At the HSE06 with spin-orbit coupling where it matters, at 300 K level, Cu2Ga2SeS3 in C2 shows a m*_DOS,e (HSE06) of 0.18 m_0.